First-principles data

ScIn3S6 in R3, #146 by DFT-PBEsol → conventional cell volume (hexagonal axes) 649.2 Å³, number of atoms in the cell 30
ilmenite FeTiO3 in R-3, #148 by PBE0 → conventional cell volume (hexagonal axes) 315.3 Å³, number of formula units Z 6
SnGeO4 in Cmmm, #65 by DFT (LDA) → conventional cell volume 124.5 Å³, number of formula units Z 2
Li3Pm3ZrSe8 in R-3m by r2SCAN+rVV10 → conventional cell volume (hexagonal axes, Z = 3) 1122 Å³
Heusler YAu2In in Fm-3m, #225 by WC → conventional cell volume (Z = 4) 326.6 Å³
Re in Fm-3m, #225 by DFT-PBEsol → conventional cell volume 58.43 Å³, number of atoms in the cell 4, volume per atom 14.61 Å³
Cs2LiNbO4 in Cmc21 by r2SCAN+rVV10 → conventional cell volume 634.6 Å³, number of atoms in the cell 32, volume per atom 19.83 Å³
SrNi4Ga2 in I4/mcm, #140 by r2SCAN+rVV10 → conventional cell volume (28 atoms) 412.6 Å³
ZrTi2Ni3PdAs4 in Pm by DFT (r2SCAN) → conventional cell volume 170.6 Å³, number of atoms in the cell 11
Ga3PNSb in Cm, #8 by DFT (r2SCAN) → conventional cell volume 468.8 Å³, number of atoms in the cell 24
HgCd2In2Br6 in P2/m, #10 by r2SCAN+rVV10 → conventional cell volume 318.9 Å³, number of formula units Z 1
Ir3GaB in R-3m, #166 by DFT (r2SCAN) → conventional cell volume (hexagonal axes, 30 atoms) 411.6 Å³
HfZrTi4 in Immm by HSE12s → conventional cell volume 229.6 Å³, number of formula units Z 2
Rb2MgCl4 in I4/mmm, #139 by DFT (r2SCAN) → conventional cell volume 404.6 Å³, number of formula units Z 2, volume per atom 28.90 Å³
CaInSiH in P3m1, #156 by DFT (LDA) → conventional cell volume (4 atoms) 73.81 Å³
PbHfO3 in C2/m by PET-MAD-S 1.6 (machine-learned potential) → conventional cell volume 303.7 Å³, number of atoms in the cell 20
ordered In0.25Ga0.75P in P3m1, #156 by PET-MAD-S 1.6 (machine-learned potential) → conventional cell volume 172.6 Å³, number of atoms in the cell 8
SmInS3 in R3c by r2SCAN+rVV10 → conventional cell volume (hexagonal axes, Z = 6) 728.1 Å³, volume per atom 24.27 Å³
PdNi5 in P-3m1, #164 by DFT-PBEsol → conventional cell volume (6 atoms) 67.44 Å³
NbRh2Al in P4/mmm by hybrid DFT (HSE06) → conventional cell volume 57.00 Å³, number of formula units Z 1
HfZn3 in I4/mmm, #139 by DFT-PBEsol → conventional cell volume (Z = 2) 123.7 Å³
Li2FeSe2 in Ibam, #72 by r2SCAN+rVV10 → conventional cell volume (Z = 4) 370.8 Å³
ordered Zn0.5Cd0.5GePAs in C2, #5 by DFT-PBEsol → conventional cell volume (16 atoms) 356.3 Å³
ordered CuAl0.5Ga0.5Te2 in I-4, #82 by DFT-PBEsol → conventional cell volume (16 atoms) 429.9 Å³, volume per atom 26.87 Å³
In2AlAs3 in Cc, #9 by MACE-MPA-0+D3(BJ) (machine-learned potential) → conventional cell volume (Z = 4) 635.6 Å³, volume per atom 26.49 Å³
Ti2GeC MAX phase by PBEsol, at 300 K with vibrations, on the crystal relaxed again in that → conventional cell volume 105.0 Å³, number of atoms in the cell 8
Mn3ZnO4 in P-43m, #215 by DFT (LDA) (remark: not the ground state) → conventional cell volume 98.89 Å³, number of atoms in the cell 8
Fe6Co4NiPt in C2/m, #12 by EAM (force field) (remark: doubtful: it relaxed to a cell whose proportions differ from the given one's by over 8%) → conventional cell volume (24 atoms) 273.7 Å³
LaYSc2Cu4O8 in C2/m, #12 by MACE-MPA-0 (machine-learned potential) → conventional cell volume (32 atoms) 485.5 Å³
MoN in P63/mmc, #194 by DFT-PBEsol → conventional cell volume 78.60 Å³, number of atoms in the cell 8
W3MoO12 in Amm2 by PET-MAD-S 1.6 (machine-learned potential) → conventional cell volume 447.9 Å³, number of formula units Z 2
zircon-type LuVO4 in I41/amd, #141 by r2SCAN+rVV10 → conventional cell volume 303.1 Å³, number of atoms in the cell 24